formula, symmetry, system, functional, cubic forces at classical thermal displacements percent of harmonic
hexagonal CaSO4, P6_222, at 600 kelvin, r2SCAN, 18